formula, symmetry, case, theory, remark, result
InNbO4(010) on top of CrSBr(001), -, -, r²SCAN+rVV10, -, interfacial work of separation 0.26 J/m^2; shortest interfacial contact distance 3.13 Å; interfacial dipole 0.45 eV
Ge5S2Se2Te, R3m, -, r2SCAN, doubtful: it relaxed to a cell whose proportions differ from the given one's by over 8%, softest optical mode frequency at q = 0 (negative if unstable) 36.33 1/cm; isotropic average of the lattice thermal conductivity tensor at 300 K 1.173 W/m·K; phonon thermal conductivity perpendicular to the c-axis at 300 K 1.466 W/m·K; c-axis component of the lattice thermal conductivity tensor at 300 K 0.587 W/m·K; lattice thermal conductivity (κxx + κyy + κzz)/3 at 300 K with one isotope per element 1.178 W/m·K
chalcopyrite CuAlS2, I-42d, S monovacancy (V(S)), DD-RSH-CAM, -, transition level ε(2+/0) measured from the VBM 1.07 eV; transition level ε(2+/0) measured down from the CBM 2.87 eV; acceptor ionization energy (0/-) 2.82 eV; transition level ε(0/-) measured down from the CBM 1.12 eV; transition level ε(-/2-) measured from the VBM 3.89 eV; transition level ε(-/2-) measured down from the CBM 0.05 eV
Rb3NdTm2Te6, C2/m, -, r²SCAN+rVV10, -, a-axis hole effective mass 0.38 m_e; hole effective mass along the b axis 0.38 m_e; hole effective mass perpendicular to the ab plane 2.6 m_e